Computed values

Task: estimate the r2SCAN+U result for tetragonal Ni6Pa2O11 [No. 139].
Answer: magnetic moment per formula unit 0.00 μB

Task: estimate the r2SCAN meta-GGA result for Mg2ScAlTe5 [P3m1].
Answer: net moment 0.00 μB/formula unit

Task: estimate the r2SCAN meta-GGA result for Si2TeO7 [Pa-3].
Answer: net magnetic moment 0.00 μB/formula unit

Task: estimate the r2SCAN+rVV10 result for trigonal NbVS3 [No. 150].
Answer: magnetic moment 0.00 μB per formula unit